{"compound": "La2MnAl3", "space_group": "P6_3/mmc", "method": "r2SCAN", "La 5d orbital occupancy per atom": 2.4, "centre of gravity of the occupied La 5d states with respect to the Fermi energy [eV]": -2.05, "La 4f orbital occupancy per atom": 0.2, "centre of gravity of the occupied La 4f states with respect to the Fermi energy [eV]": -1.40, "Mn 3d orbital occupancy per atom": 5.4, "centre of gravity of the occupied Mn 3d states with respect to the Fermi energy [eV]": -3.31}